Computed values

Calculations on Ca$_3$SrGe$_2$ (space group Pmc2$_1$) with r2SCAN yield a formation energy of -0.72 eV/atom.
Calculations on Na3RaAs2 (space group Immm) with r2SCAN+rVV10 yield a formation energy of -0.73 eV/atom.
With r2SCAN, we obtain for PtPd$_4$Sr (space group Cmmm) a formation energy of -0.44 eV/atom.
Calculations on Ca3Mg2Al9 (space group Immm) with r2SCAN yield a formation energy of -0.21 eV/atom.
With r2SCAN+U, we obtain for magnesium dimolybdate (space group P2$_1$/c) a formation energy of -2.19 eV/atom.
Calculations on WAl3 (space group I4/mmm) with LAK yield a formation energy of -0.12 eV/atom.
With LAK, we obtain for L12 LuPt3 (space group Pm-3m) a formation energy of -1.06 eV/atom.
With HSE06, we obtain for Nb2WTiC4 (space group P3m1) (remark: doubtful: it includes the strain energy of another functional's geometry) a formation energy of -0.21 eV/atom.
With r2SCAN, we obtain for Al$_3$LaH$_{12}$ (space group R-3m) a formation energy of -0.20 eV/atom.
Calculations on GaAl5P4As2 (space group Cm) with LDA (remark: doubtful: it includes the strain energy of another functional's geometry) yield a formation energy of -0.52 eV/atom.
Calculations on PdYGe (space group Imm2) with r2SCAN yield a formation energy of -1.05 eV/atom.
With optB88-vdW, we obtain for HfInSeS (space group R3m) a formation energy of -1.21 eV/atom.